Computed values

TiCu (space group No. 166) by PBE -> unit cell volume (hexagonal axes) 87.66 Å³, number of formula units Z 3
YFeC2 (space group No. 9) by r2SCAN -> volume of the conventional unit cell (Z = 4) 197.1 Å³